DFT results

formula  symmetry  theory  remark  result
α-N  Pa-3  HSE06+D3  doubtful: the pseudopotential, basis or grid may have caused an error  volume of the unit cell 170.6 Å³; number of atoms in the cell 8
Hf5TiC5  C2/m  r2SCAN  -  volume of the unit cell 289.7 Å³; number of atoms in the cell 22
ZnRh2SiS6  Imma  r2SCAN  -  volume of the unit cell (Z = 8) 1420 Å³; volume per atom 17.75 Å³
Cu3PSe3S  Cm  r2SCAN  -  volume of the unit cell (Z = 2) 313.1 Å³; volume per atom 19.57 Å³
SrGaP  P4/nmm  r2SCAN  -  volume of the unit cell 163.4 Å³; number of formula units Z 2
Hf  Im-3m  r2SCAN  -  volume of the unit cell 44.15 Å³; number of atoms in the cell 2
Ca5PdAg4  P4/mmm  r2SCAN  -  volume of the unit cell 242.4 Å³; number of atoms in the cell 10
ordered Y2Sn0.5Ge0.5N  P-6m2  r2SCAN  -  volume of the unit cell 160.1 Å³; number of atoms in the cell 8; volume per atom 20.01 Å³
Hf3ON  R3m  r2SCAN  -  volume of the unit cell (hexagonal axes) 208.4 Å³; number of formula units Z 3
LiAgSb  F-43m  r2SCAN  -  volume of the unit cell (12 atoms) 259.4 Å³
CsNaSe  P-6m2  PET-OMAD-S (machine-learned potential)  -  volume of the unit cell 104.3 Å³; number of atoms in the cell 3; volume per atom 34.77 Å³
Ca2Na2SeTeF2  P4mm  r2SCAN  -  volume of the unit cell (Z = 1) 167.6 Å³
AlIn  P-6m2  PBE  -  volume of the unit cell 45.21 Å³; number of formula units Z 1; volume per atom 22.61 Å³
Mg6CuAg  I4/mmm  BLYP  -  volume of the unit cell (Z = 2) 328.7 Å³
CdMgS2  Cm  vdW-DF-cx  -  volume of the unit cell (16 atoms) 388.3 Å³
Pt2TiSi  Pmc2_1  PET-OMAD-S (machine-learned potential)  -  volume of the unit cell 119.3 Å³; number of formula units Z 2
ZrTaTe  P4/nmm  r2SCAN+rVV10  -  volume of the unit cell 139.2 Å³; number of atoms in the cell 6; volume per atom 23.20 Å³
Mg4PdSn  I422  rMS-RPBEl  -  volume of the unit cell 259.2 Å³; number of formula units Z 2
KNaZnB2O5  P-1  r2SCAN  -  volume of the unit cell 250.6 Å³; number of formula units Z 2
HfWTi2O8  Cmm2  PET-OMat-S (machine-learned potential)  -  volume of the unit cell 279.4 Å³; number of formula units Z 2
B2 RhAl  -  RPBE  -  volume of the unit cell 27.54 Å³; number of formula units Z 1; volume per atom 13.77 Å³
TiOsO3  R-3  r2SCAN+U+rVV10  -  volume of the unit cell (hexagonal axes) 313.2 Å³; number of atoms in the cell 30
ScGaN2  R-3m  PET-MAD-S 1.6+D3(BJ) (machine-learned potential)  -  volume of the unit cell (hexagonal axes) 122.7 Å³; number of formula units Z 3
Cs2SrCd2S4  C2/m  r2SCAN  -  volume of the unit cell (Z = 2) 552.7 Å³
RbCrSe2O8  P-3  r2SCAN  -  volume of the unit cell (12 atoms) 182.6 Å³; volume per atom 15.21 Å³
Zr2C  R-3m  r2SCAN+D3(BJ)+SOC  -  volume of the unit cell (hexagonal axes) 153.7 Å³; number of atoms in the cell 9
KMn(SeO4)2  P-1  r2SCAN  -  volume of the unit cell 177.5 Å³; number of formula units Z 1
MoNiB2  P2_1/m  r2SCAN  -  volume of the unit cell 73.36 Å³; number of atoms in the cell 8
TiBiFe2O6  R3  PET-OMat-S (machine-learned potential)  -  volume of the unit cell (hexagonal axes) 364.6 Å³; number of atoms in the cell 30; volume per atom 12.15 Å³
Ni2CrAl3O8  R-3m  PBEsol  -  volume of the unit cell (hexagonal axes, 42 atoms) 401.0 Å³
Mg3Ga2O6  R3m  r2SCAN+rVV10  -  volume of the unit cell (hexagonal axes) 362.0 Å³; number of formula units Z 3; volume per atom 10.97 Å³
GdPd2Si  Pnma  r2SCAN  -  volume of the unit cell 285.0 Å³; number of atoms in the cell 16